Calculated properties

At the PBEsol level, K$_6$H$_4$ClF (C2/m) shows a cell volume (Z = 2) of 551.0 Å³.

At the r²SCAN+D3 level, skutterudite PrRu4P12 shows a unit cell volume (34 atoms) of 519.9 Å³.

At the PBEsol level, CuNb2Sb3 (P-4m2) shows a unit cell volume of 115.8 Å³, a number of formula units Z of 1 and a volume per atom of 19.31 Å³.

At the PET-OMAD-S (machine-learned potential) level, Ag$_3$In$_2$CoO$_6$ (C2/m) shows a cell volume of 317.3 Å³, a number of atoms in the cell of 24 and a volume per atom of 13.22 Å³.

According to LDA, ZrMoZn$_4$ (F$\bar{4}$3m) has a unit cell volume (Z = 4) of 342.4 Å³.

According to rev-vdW-DF2, ZnCl$_2$ (I4/mcm) has a volume of the conventional unit cell (12 atoms) of 330.5 Å³.

At the PBEsol level, PtOS (P4/nmm) shows a unit-cell volume (6 atoms) of 74.37 Å³.

According to PBEsol, MgLa3Ce3Sn (P-4m2) has a unit-cell volume (Z = 1) of 226.9 Å³.

According to HSE12s, CaSc$_2$AlO (P4/mmm) has a cell volume (5 atoms) of 91.39 Å³.

At the HSE06 level, Ti$_4$PtCu (Cmmm) shows a cell volume V of 186.9 Å³, a number of atoms in the cell of 12 and a volume per atom of 15.58 Å³.

According to r²SCAN, BaCu$_8$As$_4$ (I4/m) has a volume of the conventional unit cell (26 atoms) of 427.2 Å³ and a volume per atom of 16.43 Å³.

According to PBEsol, VWN$_2$ (P$\bar{3}$m1) has a unit cell volume (4 atoms) of 36.96 Å³.

According to MACE-MPA-0 (machine-learned potential), Sr$_2$HfTiO$_6$ (Amm2) has a volume of the conventional unit cell of 268.8 Å³, a number of atoms in the cell of 20 and a volume per atom of 13.44 Å³.

According to r²SCAN, Sn$_7$C (Pm) has a cell volume (8 atoms) of 237.2 Å³.

According to PET-OMAD-S (machine-learned potential), BaAl$_2$HfO$_6$ (R32) has a cell volume V (hexagonal axes) of 322.7 Å³ and a number of atoms in the cell of 30.

At the PBEsol level, Ti4Ni3 (P6/mmm) shows a unit cell volume (7 atoms) of 93.06 Å³.